DFT results

Within rVV10, a neutral H vacancy in YHBr₂ (R3m) (pure-element reservoirs, 28-atom supercell) is found to have a defect formation enthalpy ΔHf of 1.14 eV.